La2MgN in #160 by r2SCAN+rVV10 => energy above hull 103 meV/atom, cohesive energy 4.54 eV/atom, states at Fermi level 0.37 per eV per atom, unenhanced Sommerfeld coefficient 3.52 mJ/(mol K²), density 5.04 g/cm³
LaCo3SiB in #191 by DFT-r2SCAN => energy above hull 55 meV/atom, cohesive energy 5.23 eV/atom, states at Fermi level 0.33 per eV per atom, unenhanced Sommerfeld coefficient 4.62 mJ/(mol K²), density 7.74 g/cm³
Zr2MoZn in P4/mmm by DFT-r2SCAN => energy above hull 25 meV/atom, cohesive energy 4.81 eV/atom, states at Fermi level 0.91 per eV per atom, unenhanced Sommerfeld coefficient 8.60 mJ/(mol K²), density 7.66 g/cm³
D022 NbAl3 by PBEsol+DMFT => electronic heat capacity coefficient γ 1.652 mJ/(mol K²)
HfNi15Zn4 in #123 by DFT-r2SCAN => energy above hull 23 meV/atom, cohesive energy 4.28 eV/atom, states at Fermi level 0.61 per eV per atom, unenhanced Sommerfeld coefficient 28.6 mJ/(mol K²), density 9.66 g/cm³, formation energy with spin-orbit coupling -0.179 eV/atom
double perovskite Ba2CaIrO6 by DFT-r2SCAN => isochoric heat capacity (50 K) 55 J/(mol K), isochoric heat capacity (100 K) 108 J/(mol K), isochoric heat capacity (200 K) 172 J/(mol K), isochoric heat capacity (298 K) 203 J/(mol K), isochoric heat capacity (600 K) 235 J/(mol K), isochoric heat capacity (1000 K) 244 J/(mol K)
MgFeNi2C in #123 by PBEsol+DMFT => electronic heat capacity coefficient γ 9.480 mJ/(mol K²)
Sc11Pd4Ga9 in #65 by DFT-r2SCAN => energy above hull 7 meV/atom, cohesive energy 4.36 eV/atom, states at Fermi level 0.48 per eV per atom, unenhanced Sommerfeld coefficient 27.1 mJ/(mol K²), density 5.82 g/cm³